compound & symmetry & system & functional & remark & result \\
\hline
AgPtTeO$_{6}$ & No. 15 & - & r2SCAN & without LO-TO splitting & highest zone-center phonon 658 cm⁻¹ \\
Pt$_{2}$AuSi$_{4}$ & No. 166 & - & r2SCAN & - & states at Fermi level with spin-orbit coupling 0.23 per eV per atom \\
Au$_{5}$CdAl$_{2}$ & No. 71 & - & r2SCAN & - & mean Bader basin volume (Au) 23.6 Å³; mean Bader basin volume (Cd) 16.7 Å³; mean Bader basin volume (Al) 6.7 Å³ \\
KMgBO3 & P213 & electrons & HSE06 with spin–orbit coupling & - & highest power factor over relaxation time (300 K) 3.0 ×10¹⁰ W/(m K² s); highest power factor over relaxation time (600 K) 8.5 ×10¹⁰ W/(m K² s); highest power factor over relaxation time (900 K) 15 ×10¹⁰ W/(m K² s) \\
TaW$_{4}$Al$_{6}$ & No. 38 & - & PET-OMAD-S (machine-learned potential) & - & formation energy 0.01 eV per atom \\
Cu$_{2}$ZnSiTe$_{3}$S & No. 8 & - & r2SCAN with spin–orbit coupling & The undoped crystal's own electrons and holes change the coefficient by 10 μV/K or more up to 10¹⁸ per cm³ at 600 K and up to 10¹⁹ at 900 K, and the second set's often at heavier doping and lower temperature too. Those values, of which some even have their sign reversed, hang on the gap, and on giving electrons and holes the same relaxation time. r2SCAN usually makes a gap too narrow. HSE06 gives these bands a gap of 1.02 eV & undoped Seebeck coefficient (third, 300 K) -586 μV/K; undoped Seebeck coefficient (third, 600 K) -340 μV/K; undoped Seebeck coefficient (third, 900 K) -224 μV/K \\
MgLa$_{2}$PtO$_{6}$ & No. 14 & - & LDA & doubtful: it includes the strain energy of another functional's geometry & formation energy -2.91 eV per atom \\
Zr$_{3}$CuO & No. 63 & - & r2SCAN & - & superconducting gap 0.68 meV; gap spread 52 %; London penetration depth 85 nm; coherence length 50 nm; Sommerfeld coefficient with phonon enhancement 15 mJ/(K² mol of formula units); states of both spins at Fermi level 0.74 per eV per atom \\